Computed values

Within GGA-PBE, HoCr2B6 (Immm) is found to have a cell volume (Z = 2) of 164.2 Å³ and a volume per atom of 9.120 Å³.
Within r²SCAN, Zr24Sn7RuO64 (Cm) is found to have a cell volume of 2145 Å³ and a number of atoms in the cell of 192.
Within r²SCAN, CaBiPO6 (P312) is found to have a cell volume (Z = 1) of 111.2 Å³.
Within LDA, HfSn3S6Te2 (P3m1) is found to have a cell volume (Z = 1) of 278.3 Å³.
Within LDA, InVO4 (Cmcm) is found to have a cell volume of 316.8 Å³ and a number of atoms in the cell of 24.
Within r²SCAN, Sc3InN2 (P63/mmc) is found to have a cell volume (12 atoms) of 181.8 Å³.
Within r²SCAN, Li2ScBS4 (I-4) is found to have a cell volume of 304.8 Å³ and a number of formula units Z of 2.
Mn3Co6Sn2As (I4/mmm) was studied in r²SCAN, where its cell volume (24 atoms) equals 304.1 Å³.
Within GAM, RbAg2Cl3 (Immm) is found to have a cell volume of 348.3 Å³ and a number of atoms in the cell of 12.
Gd4CN2Cl2 (P-3m1) was studied in r²SCAN+rVV10, where its cell volume equals 171.0 Å³ and its number of formula units Z equals 1.
Within GGA-PBE, SiSb2O7 (P6_3/m) is found to have a cell volume (20 atoms) of 303.3 Å³.
K2UTiTe4 (P2/m) was studied in r²SCAN+rVV10, where its cell volume (8 atoms) equals 266.4 Å³ and its volume per atom equals 33.30 Å³.
Within HSE, SrNi6PtAl6O18 (R-3) is found to have a cell volume (hexagonal axes, Z = 3) of 922.6 Å³ and a volume per atom of 9.610 Å³.
Hg2Cd4TeSSe4 (Cm) was studied in r²SCAN+D3(BJ), where its cell volume equals 695.1 Å³, its number of formula units Z equals 2 and its volume per atom equals 28.96 Å³.
HfSn3 (Cmmm) was studied in r²SCAN, where its cell volume (Z = 8) equals 825.9 Å³ and its volume per atom equals 25.81 Å³.
Within HSE, YLuC3N6 (R3) is found to have a cell volume (hexagonal axes) of 521.1 Å³ and a number of formula units Z of 3.
Within HSE, RhAg (Pm-3m) is found to have a cell volume of 31.45 Å³, a number of formula units Z of 1 and a volume per atom of 15.72 Å³.
Within GGA-PBEsol, MgTe (Cm) is found to have a cell volume (12 atoms) of 400.5 Å³.
ScIn4N5 (I-4m2) was studied in r²SCAN, where its cell volume equals 308.4 Å³ and its number of formula units Z equals 2.
CeEuCu4Si4 (P4/mmm) was studied in r²SCAN, where its cell volume equals 163.9 Å³ and its number of formula units Z equals 1.
Within GGA-PBEsol, V2Ru3Zn (P4/mmm) is found to have a cell volume of 78.94 Å³, a number of atoms in the cell of 6 and a volume per atom of 13.16 Å³.
Within MS2, Cu is found to have a cell volume of 45.32 Å³ and a number of atoms in the cell of 4.
β-NaBH4 (P4_2/nmc) was studied in BEEF-vdW, where its cell volume (12 atoms) equals 113.3 Å³.
Within r²SCAN, ZrTe4 (P4/mcc) is found to have a cell volume of 326.0 Å³ and a number of formula units Z of 2.
Within r²SCAN+rVV10, Rb3NpSb3Se8 (R-3m) is found to have a cell volume (hexagonal axes, 45 atoms) of 1452 Å³.
Within r²SCAN, SrAl2Si2O8 (P-4) is found to have a cell volume of 194.2 Å³ and a number of atoms in the cell of 13.
Na2HgO2 (I4/mmm) was studied in GGA-PBE, where its cell volume equals 162.4 Å³ and its number of formula units Z equals 2.
Within PBE+D3(BJ), Hf3ZrSe8 (P2/m) is found to have a cell volume (12 atoms) of 291.1 Å³.
Within GFN1-xTB (tight binding), B2NP (P-6m2) (remark: doubtful: it relaxed to a cell whose proportions differ from the given one's by over 8%) is found to have a cell volume of 51.84 Å³ and a number of atoms in the cell of 4.
GdMgGaO4 (Pnma) was studied in r²SCAN, where its cell volume equals 302.1 Å³ and its number of formula units Z equals 4.
Within r²SCAN+rVV10, Na2PdS2 (Cmc2_1) is found to have a cell volume of 389.2 Å³ and a number of atoms in the cell of 20.
Within r²SCAN, Sc2AgZn (Cmcm) is found to have a cell volume (16 atoms) of 307.8 Å³.